Task: estimate the DFT-r2SCAN result for Pb₄GeSn₃ (space group P2, #3).
Answer: average distance from the Pb site to its 4 nearest neighbors 2.928 Å